DFT results

compound, symmetry, method, result, observed
CaTiF6, Fm-3m, DFT (r2SCAN), energy above hull 0.0 meV/atom; cohesive energy 5.42 eV/atom; density 2.40 g/cm³, -
TiSb(PO4)3, R3c, DFT (r2SCAN), energy above hull 0.0 meV/atom; cohesive energy 5.41 eV/atom; density 3.27 g/cm³; formation energy with spin-orbit coupling -2.381 eV/atom, -
LaGdO2I2, P4mm, r²SCAN+rVV10, energy above hull 13 meV/atom; cohesive energy 5.89 eV/atom; density 6.39 g/cm³; formation energy with spin-orbit coupling -3.027 eV/atom, -
Rb3IrH6, Fm-3m, DFT (r2SCAN), energy above hull 0.0 meV/atom; cohesive energy 2.78 eV/atom; density 4.62 g/cm³; formation energy with spin-orbit coupling -0.443 eV/atom, -
K6O(SO4)2, Fm-3m, DFT (r2SCAN), energy above hull 22 meV/atom; cohesive energy 4.02 eV/atom; density 2.37 g/cm³, -
K3CdB5O10, P21/c, DFT (r2SCAN), energy above hull 2 meV/atom; cohesive energy 5.72 eV/atom; density 2.88 g/cm³, -
HgIn2S4, Fd-3m, DFT (r2SCAN), energy above hull 0.0 meV/atom; cohesive energy 3.08 eV/atom; density 5.66 g/cm³; formation energy with spin-orbit coupling -0.646 eV/atom, density 5.79 g/cm³ (spinel)
C21H19P, P1, r²SCAN+rVV10, energy above hull 160 meV/atom; cohesive energy 5.11 eV/atom; density 1.32 g/cm³, -
C18H16FNO2, P2_1, r²SCAN+rVV10, energy above hull 179 meV/atom; cohesive energy 5.14 eV/atom; density 1.38 g/cm³, -
TlPbTeI, R3m, r²SCAN+rVV10, energy above hull 51 meV/atom; cohesive energy 2.91 eV/atom; density 7.27 g/cm³; formation energy with spin-orbit coupling -0.473 eV/atom, -
La6MnSn2S14, P3, DFT (r2SCAN), energy above hull 0.0 meV/atom; cohesive energy 5.14 eV/atom; density 4.65 g/cm³; formation energy with spin-orbit coupling -1.890 eV/atom, -
NiGe64, R-3m, DFT (r2SCAN), energy above hull 29 meV/atom; cohesive energy 3.87 eV/atom; density 5.32 g/cm³, -
K2YbMgP2, P-4m2, r²SCAN+rVV10, energy above hull 26 meV/atom; cohesive energy 3.06 eV/atom; density 3.44 g/cm³; formation energy with spin-orbit coupling -0.890 eV/atom, -
K3VTe2Se2, Fmm2, r²SCAN+rVV10, energy above hull 50 meV/atom; cohesive energy 3.32 eV/atom; density 3.56 g/cm³; formation energy with spin-orbit coupling -1.051 eV/atom, -
BaSnOS, Pbcm, r²SCAN+rVV10, energy above hull 65 meV/atom; cohesive energy 4.82 eV/atom; density 4.88 g/cm³; formation energy with spin-orbit coupling -1.915 eV/atom, -
Na4SnO4, P-1, DFT (r2SCAN), energy above hull 26 meV/atom; cohesive energy 3.81 eV/atom; density 3.42 g/cm³; formation energy with spin-orbit coupling -1.708 eV/atom, -
Na2AgNbSe4, I-42m, DFT (r2SCAN), energy above hull 38 meV/atom; cohesive energy 3.60 eV/atom; density 4.78 g/cm³, -
Sr2CaSnSe4, P2/m, r²SCAN+rVV10, energy above hull 43 meV/atom; cohesive energy 4.40 eV/atom; density 4.72 g/cm³; formation energy with spin-orbit coupling -1.850 eV/atom, -
K3V3O8, P-3m1, r²SCAN+U, energy above hull 0.0 meV/atom; density 3.25 g/cm³, -
Magnéli phase Ti6O11, -, r²SCAN+U, energy above hull 4 meV/atom; density 4.25 g/cm³, -
Ba2ScTaS6, R-3m, DFT (r2SCAN), energy above hull 39 meV/atom; cohesive energy 5.33 eV/atom; density 4.68 g/cm³; formation energy with spin-orbit coupling -1.951 eV/atom, -
ZnS2O6Cl2, P-3, r²SCAN+rVV10, energy above hull 0.0 meV/atom; cohesive energy 3.80 eV/atom; density 2.49 g/cm³, -
LiAgMnI4, I-4, r²SCAN+U+rVV10, energy above hull 33 meV/atom; density 4.52 g/cm³; formation energy with spin-orbit coupling -0.781 eV/atom, -
KLaCdO3, P21/m, DFT (r2SCAN), energy above hull 54 meV/atom; cohesive energy 4.67 eV/atom; density 5.83 g/cm³, -